Calculated properties

cubic GaP(110)/tetragonal InGaSb2(100) [zincblende (110)] stack by r2SCAN+rVV10 => work per unit area to separate the interface into two free surfaces 0.735 J m-2, shortest interfacial contact distance 2.56 Å, dipole potential step across the interface 0.375 eV
orthorhombic CrB(010)/cubic PrH2(111) stack by r2SCAN+rVV10 => work per unit area to separate the interface into two free surfaces 2.63 J m-2, shortest interfacial contact distance 1.65 Å, work function difference (CrB minus PrH2) 1.54 eV
orthorhombic Ni2Si(001)/cubic ZnTe(110) stack by r2SCAN+rVV10 (remark: this method failed a lab check: work of separation) => work per unit area to separate the interface into two free surfaces 1.34 J m-2
Cd(0001) deposited on LiYF4(112) (scheelite type) by r2SCAN+rVV10 (remark: this method failed a lab check: a work of adhesion's change between two substrates) => reversible work per unit area to separate the interface into two free surfaces 0.31 J m-2, work of adhesion W_ad (at most 2γ_metal) 0.31 J m-2, contact angle θ 109 °
P63/mmc Ti2InN(0001) on F-43m AlP(110) by r2SCAN+rVV10 (remark: this method failed a lab check: work of separation) => work per unit area to separate the interface into two free surfaces 3.01 J m-2
NiAl(110) deposited on CaTiO3(001) (orthorhombic perovskite type) by r2SCAN+rVV10 (remark: this method failed a lab check: a work of adhesion's change between two substrates) => reversible work per unit area to separate the interface into two free surfaces 1.32 J m-2, work of adhesion W_ad (at most 2γ_metal) 1.32 J m-2, contact angle θ 110 °
P-3m1 CaMg2Bi2(0001) on F-43m GaAs(111)A, fit 2 by r2SCAN+rVV10 => work per unit area to separate the interface into two free surfaces 0.975 J m-2, shortest interfacial contact distance 2.70 Å, dipole potential step across the interface -0.876 eV
hexagonal Li3N(11-20)/monoclinic TaON(111) stack by r2SCAN+rVV10 => work per unit area to separate the interface into two free surfaces 2.73 J m-2, shortest interfacial contact distance 1.92 Å, dipole potential step across the interface -1.64 eV
cubic HoAs(100)/tetragonal Ba2ZnN2(001) stack, fit 2 by r2SCAN+rVV10 (remark: this method failed a lab check: work of separation) => work per unit area to separate the interface into two free surfaces 0.621 J m-2
cubic SrPd2(110)/orthorhombic CaTiO3(001) stack by r2SCAN+rVV10 (remark: this method failed a lab check: work of separation) => work per unit area to separate the interface into two free surfaces 1.31 J m-2
P-3m1 Zr5Te6(11-20) on P21/m ZrS3(001) by r2SCAN+rVV10 (remark: this method failed a lab check: work of separation) => work per unit area to separate the interface into two free surfaces 1.39 J m-2
cubic Mg3NF3(100)/cubic NaBr(100) stack, fit 2 by r2SCAN+rVV10 => work per unit area to separate the interface into two free surfaces 0.306 J m-2, shortest interfacial contact distance 2.51 Å, dipole potential step across the interface -0.401 eV
cubic YZn(111)/TaN(11-20) (P-6m2) stack by r2SCAN+rVV10 => work per unit area to separate the interface into two free surfaces 3.58 J m-2, shortest interfacial contact distance 2.28 Å, work function difference (YZn minus TaN) -2.12 eV
hexagonal TaSi2(10-10)/tetragonal CuAlS2(101) stack by r2SCAN+rVV10 (remark: this method failed a lab check: work of separation) => work per unit area to separate the interface into two free surfaces 1.80 J m-2
Ni(111) on BeO(10−10) (wurtzite structure) by r2SCAN+rVV10 (remark: this method failed a lab check: a work of adhesion's change between two substrates) => reversible work per unit area to separate the interface into two free surfaces 0.940 J m-2, work of adhesion W_ad (at most 2γ_metal) 0.944 J m-2, contact angle θ 128 ° [measured: Ni on BeO: work of adhesion = 0.965 J/m² (liquid metal, sessile drop)]
cubic BaSnO3(100)/cubic BaZrO3(110) stack, fit 3 by r2SCAN+rVV10 => work per unit area to separate the interface into two free surfaces 1.56 J m-2, shortest interfacial contact distance 1.95 Å, dipole potential step across the interface -0.214 eV
P63/mmc V2AlC(0001) on P21/c As2Se3(010) by r2SCAN+rVV10 (remark: this method failed a lab check: work of separation) => work per unit area to separate the interface into two free surfaces 3.34 J m-2
tetragonal Bi2O2Se(101)/cubic CeO2(111) stack by r2SCAN+rVV10 => work per unit area to separate the interface into two free surfaces 0.442 J m-2, shortest interfacial contact distance 2.37 Å, dipole potential step across the interface -0.155 eV
tetragonal Ni2B(110)/cubic PrMg2(111) stack by r2SCAN+rVV10 => work per unit area to separate the interface into two free surfaces 3.62 J m-2, shortest interfacial contact distance 2.52 Å, work function difference (Ni2B minus PrMg2) 1.56 eV
cubic ScAuSn(110)/cubic ZrO2(110) stack by r2SCAN+rVV10 => work per unit area to separate the interface into two free surfaces 1.81 J m-2, shortest interfacial contact distance 1.98 Å, dipole potential step across the interface 2.04 eV
hexagonal MoTe2(0001)/hexagonal SrAgP(10-10) stack by r2SCAN+rVV10 => work per unit area to separate the interface into two free surfaces 0.40 J m-2, shortest interfacial contact distance 2.88 Å, dipole potential step across the interface 0.44 eV
Ag(111) deposited on W2B(101) (CuAl2 type) by r2SCAN+rVV10 => reversible work per unit area to separate the interface into two free surfaces 2.87 J m-2, work of adhesion W_ad (at most 2γ_metal) 2.48 J m-2, contact angle θ 0 °, equilibrium interface separation d_eq 2.21 Å
cubic Ca(111)/rhombohedral YOF(0001) stack by r2SCAN+rVV10 (remark: this method failed a lab check: work of separation) => work per unit area to separate the interface into two free surfaces 0.78 J m-2
orthorhombic Cs2Se3(010)/orthorhombic Sb2S3(100) stack by r2SCAN+rVV10 => work per unit area to separate the interface into two free surfaces 0.29 J m-2, shortest interfacial contact distance 2.87 Å, dipole potential step across the interface -1.46 eV
hexagonal ThNi2(10-11)/monoclinic TaAs2(100) stack by r2SCAN+rVV10 => work per unit area to separate the interface into two free surfaces 2.89 J m-2, shortest interfacial contact distance 2.27 Å, work function difference (ThNi2 minus TaAs2) -1.70 eV
W(110) on Mo2C(110) (ζ-Fe2N structure) by r2SCAN+rVV10 => reversible work per unit area to separate the interface into two free surfaces 4.66 J m-2, work of adhesion W_ad (at most 2γ_metal) 4.66 J m-2, contact angle θ 79 °, equilibrium interface separation d_eq 1.98 Å
Pm-3m CsAu(110) on P63/m Si3N4(11-20) by r2SCAN+rVV10 => work per unit area to separate the interface into two free surfaces 1.83 J m-2, shortest interfacial contact distance 2.33 Å, dipole potential step across the interface -5.07 eV
orthorhombic CaSO4(010)/cubic LaP(100) stack by r2SCAN+rVV10 => work per unit area to separate the interface into two free surfaces 0.32 J m-2, shortest interfacial contact distance 2.70 Å, dipole potential step across the interface -0.50 eV
Pm-3m LaCd(110) on P-4m2 InGaSb2(100) [zincblende (110)] by r2SCAN+rVV10 (remark: this method failed a lab check: work of separation) => work per unit area to separate the interface into two free surfaces 1.54 J m-2
TaReTe4 (2L) by r2SCAN+rVV10 (remark: this method failed a lab check: work of separation) => energy per unit area required to separate the layers 0.343 J m-2
cubic Si(111)/trigonal CaIr2P2(0001) stack by r2SCAN+rVV10 => work per unit area to separate the interface into two free surfaces 2.89 J m-2, shortest interfacial contact distance 2.28 Å
cubic SiGe(110)/cubic CaS(100) stack by r2SCAN+rVV10 => work per unit area to separate the interface into two free surfaces 0.472 J m-2, shortest interfacial contact distance 2.29 Å, dipole potential step across the interface 2.17 eV